Simulation summary

B7N2P2As3 (Cm) by r2SCAN+rVV10 → volume of the conventional unit cell (Z = 2) 298.9 Å³
SnK2H6 (Fm-3m) by r2SCAN+rVV10 → volume of the conventional unit cell (36 atoms) 536.8 Å³
Ca5Se2I6 (C2/m) by r2SCAN+rVV10 → volume of the conventional unit cell (26 atoms) 967.3 Å³
PbSnSi (P-3m1) by r2SCAN → volume of the conventional unit cell (6 atoms) 190.3 Å³
NbHfSi4 (F222) by PBE → volume of the conventional unit cell (24 atoms) 370.0 Å³
Ir5Ru3 (I-4m2) by r2SCAN → volume of the conventional unit cell 222.9 Å³, number of formula units Z 2, volume per atom 13.93 Å³
Pt4Ca3Ge4 (Immm) by r2SCAN → volume of the conventional unit cell 446.2 Å³, number of formula units Z 2
GaTi2Ge3 (Pm) by PBEsol → volume of the conventional unit cell 93.49 Å³, number of atoms in the cell 6
actinium oxybromide (P4/nmm) by LDA → volume of the conventional unit cell 131.2 Å³, number of formula units Z 2
triclinic thallium antimony sulfide by rev-vdW-DF2 → volume of the conventional unit cell 432.0 Å³, number of formula units Z 4
Tl2Si2O7 (C2/m) by HSE06 → volume of the conventional unit cell (22 atoms) 280.3 Å³
indium monosulfide (P-3m1) by r2SCAN+D3(BJ) → volume of the conventional unit cell (4 atoms) 105.4 Å³
CSi2 (P3m1) by BLYP → volume of the conventional unit cell (Z = 2) 83.90 Å³, volume per atom 13.98 Å³
indium(I) selenide (P2_1/m) by PET-MAD-S 1.6 (machine-learned potential) → volume of the conventional unit cell (6 atoms) 161.6 Å³
γ-copper(I) bromide by r2SCAN+rVV10 → volume of the conventional unit cell 177.2 Å³, number of atoms in the cell 8
dhcp aluminum by EAM (force field) → volume of the conventional unit cell (4 atoms) 67.28 Å³
Fe2LuSi2 (I4/mmm) by PBEsol → volume of the conventional unit cell 140.1 Å³, number of formula units Z 2
GaInN2 (Pna2_1) by r2SCAN → volume of the conventional unit cell 213.0 Å³, number of atoms in the cell 16
Mo6Ta5Nb (Immm) by PET-MAD-S 1.6 (machine-learned potential) → volume of the conventional unit cell (Z = 2) 403.0 Å³
TaLaSrBaO6 (Cm) by HSE06 → volume of the conventional unit cell 312.1 Å³, number of atoms in the cell 20
AgAuNb2Sc2 (Cm) by PBE → volume of the conventional unit cell (Z = 2) 231.6 Å³
CdHgSTe (Pmm2) by PET-OMat-S (machine-learned potential) → volume of the conventional unit cell (4 atoms) 125.6 Å³
Zn2Mg3Se5 (R-3m) by MS0 → volume of the conventional unit cell (hexagonal axes) 594.1 Å³, number of formula units Z 3
CoSr2NCl2 (Immm) by r2SCAN+rVV10 → volume of the conventional unit cell (Z = 2) 244.3 Å³, volume per atom 20.36 Å³
HfY2O5 (Cmcm) by PET-OMat-S (machine-learned potential) → volume of the conventional unit cell (Z = 4) 501.5 Å³, volume per atom 15.67 Å³
Si2H2Te (Cmcm) by r2SCAN+rVV10 → volume of the conventional unit cell (20 atoms) 415.0 Å³, volume per atom 20.75 Å³
Cs2BrCl (P4/mmm) by PBEsol → volume of the conventional unit cell 144.5 Å³, number of formula units Z 1, volume per atom 36.13 Å³
GaFeMo (I4mm) by PBEsol (remark: doubtful) → volume of the conventional unit cell (6 atoms) 77.10 Å³
Mo2Te3Se (P6_3/mmc) by r2SCAN+rVV10 → volume of the conventional unit cell 588.7 Å³, number of formula units Z 4
fluorite CdF2 (Fm-3m) by LDA → volume of the conventional unit cell (12 atoms) 148.7 Å³
UKF6 (R-3) by SevenNet-l3i5 (machine-learned potential) → volume of the conventional unit cell (hexagonal axes, Z = 3) 435.6 Å³
Hg2SSe (P-4m2) by rev-vdW-DF2 → volume of the conventional unit cell 114.9 Å³, number of formula units Z 1